Computed values

With SevenNet-l3i5 (machine-learned potential), we obtain for orthorhombic TiVMn2B2 (Fmm2) a conventional cell volume (24 atoms) of 237.8 Å³.
Calculations on tetragonal Ca8Mg7Ni2 (I4/mmm) with r²SCAN yield a volume of the conventional unit cell (Z = 2) of 981.9 Å³.
Calculations on tetragonal C7H4CuNS2 (I-4) with r2SCAN+rVV10 yield a conventional cell volume of 1492 Å³ and a number of atoms in the cell of 120.
Calculations on hexagonal Ti2Nb3N5 (P-6m2) with MACE-MPA-0 (machine-learned potential) yield a conventional cell volume (10 atoms) of 104.9 Å³.
With rev-vdW-DF2, we obtain for monoclinic Li2Ga2Se3S (C2) a unit cell volume of 365.7 Å³, a number of formula units Z of 2 and a volume per atom of 22.86 Å³.
Calculations on spinel mercury chromite with r2SCAN+U yield a unit cell volume (Z = 8) of 658.0 Å³ and a volume per atom of 11.75 Å³.
With PET-OMat-S (machine-learned potential), we obtain for orthorhombic TaNbB4 (Immm) a cell volume of 111.4 Å³, a number of formula units Z of 2 and a volume per atom of 9.280 Å³.
Calculations on EuZrNbB6 (P6mm) with r²SCAN yield a volume of the conventional unit cell (Z = 1) of 95.76 Å³.